Calculated properties

DFT (r2SCAN) run on Al₄ZnNi (P4/mcc) finished: density = 4.37 g/cm³, energy above competing phases = 48 meV/atom, cohesive energy = 3.64 eV/atom, states at Fermi level = 0.32 per eV per atom
r2SCAN+rVV10 run on non-crystalline SiO₂–HfO₂–PbO (57 mol% SiO₂, 29 mol% HfO₂, 14 mol% PbO) (remark: a learned potential made the glass) finished: density = 5.06 g/cm³
hybrid DFT (HSE06) run on RuLuSr₂O₆ double perovskite finished: density = 6.84 g/cm³
r2SCAN+rVV10 run on HfSe₂O₆ (Pa-3) finished: density = 4.88 g/cm³, energy above competing phases = 22 meV/atom, cohesive energy = 5.06 eV/atom